Calculated properties

r²SCAN gives HfZrTiAg in P4mm, no. 99 a CIELAB lightness L* of 84, a colour parameter a* of 2, a CIELAB b* of 7 and a C*ab of 7.
r²SCAN predicts that HfMnCo4 in F-43m, no. 216 has an average Bader volume of Hf of 13.0 Å³, an average Bader volume of Mn of 12.5 Å³ and an average Bader volume of Co of 12.9 Å³.
r²SCAN predicts that BaNi2S4(0 0 1) surface in P21/m, no. 11 (S-terminated, with 2 S beneath, from the bulk band edges) has a VBM depth below vacuum of 6.1 eV.
r²SCAN gives the (10-12) surface of Rb3Au3Zn4 in P-3m1 an electron work function of 2.9 eV.
r²SCAN gives Li2MgSiO4 in P21/c (at 600 K) a κ_lat (a axis) of 5.5 W/m·K, a lattice thermal conductivity κl in the b direction of 4.9 W/m·K and a lattice thermal conductivity κl in the c direction of 5.4 W/m·K.
r2SCAN+U predicts that TiNbF6 in I4/mmm, no. 139 has a G of 32.8 GPa, a Young's modulus of elasticity of 88.3 GPa, a Poisson's ratio ν of 0.34, a volumetric mass density of 3.19 g cm⁻³, a K of 94.1 GPa and a universal anisotropy of 18.
r²SCAN predicts that Ce2YRu2 in C2/c, no. 15 has a number of electrons in occupied 5d states per Ce atom of 2.6, an occupied Ce 5d band center relative to the Fermi level of -2.35 eV, a number of electrons in occupied 4f states per Ce atom of 1.1, an occupied Ce 4f band center relative to the Fermi level of -1.48 eV, a number of electrons in occupied 4d states per Y atom of 1.8 and an occupied Y 4d band center relative to the Fermi level of -1.81 eV.
r2SCAN+rVV10 predicts that C12H9Br2IN2Zn in P-1, no. 2 has a hole eff. mass (a direction) of 2.9 m_e and an effective mass of holes at 21° to the ab-plane normal of 36 m_e.